Computed values

When Al5 Cu1 Ni6 (space group Immm) is calculated with r2SCAN meta-GGA, the nearest neighbours (Ni–Al) is 2.44 Å and the nearest neighbours (Ni–Cu) is 2.49 Å.
We ran r2SCAN meta-GGA on Rh3 Sc5 (space group P63/mcm) and found that its nearest neighbours (Sc–Rh) is 2.73 Å.
We ran r2SCAN meta-GGA on Dy1 Ni4 P2 (space group P42/mnm) and found that its nearest neighbours (Ni–P) is 2.29 Å and its nearest neighbours (Dy–P) is 2.79 Å.
We ran r2SCAN meta-GGA on Ni5 Rh1 Sc6 (space group Cmmm) and found that its nearest neighbours (Sc–Ni) is 2.71 Å and its nearest neighbours (Sc–Rh) is 2.75 Å.
We ran r2SCAN+U on La2FePtO6 (space group P-1) and found that its nearest neighbours (Fe–O) is 2.00 Å, its nearest neighbours (Pt–O) is 2.02 Å and its nearest neighbours (La–O) is 2.37 Å.
We ran r2SCAN meta-GGA on Pd2 Sn3 Sr3 (space group Cmcm) and found that its nearest neighbours (Pd–Sn) is 2.73 Å, its nearest neighbours (Sr–Sn) is 3.29 Å and its nearest neighbours (Sr–Pd) is 3.30 Å.
We ran r2SCAN+U on Hg1 Ni1 O2 (space group R-3m) and found that its nearest neighbours (Hg–O) is 1.99 Å and its nearest neighbours (Ni–O) is 2.08 Å.
When Mn3 O16 Te2 Ti3 (space group Cm) is calculated with r2SCAN+U, the nearest neighbours (Ti–O) is 1.88 Å, the nearest neighbours (Te–O) is 1.89 Å and the nearest neighbours (Mn–O) is 1.90 Å.
We ran r2SCAN meta-GGA on Al1 C2 Ga1 Nb4 (space group P-6m2) and found that its nearest neighbours (Nb–C) is 2.18 Å, its nearest neighbours (Nb–Ga) is 2.83 Å and its nearest neighbours (Nb–Al) is 2.87 Å.
We ran r2SCAN meta-GGA on Al1 In2 Mg6 (space group P-62m) and found that its nearest neighbours (Mg–Al) is 2.88 Å and its nearest neighbours (Mg–In) is 2.97 Å.
We ran r2SCAN meta-GGA on Ag2 Ca4 Sn1 (space group R-3m) and found that its nearest neighbours (Ca–Ag) is 3.16 Å and its nearest neighbours (Ca–Sn) is 3.25 Å.
When Ga4 Pd2 Sc3 (space group C2/m) is calculated with r2SCAN meta-GGA, the nearest neighbours (Pd–Ga) is 2.53 Å and the nearest neighbours (Sc–Ga) is 2.80 Å.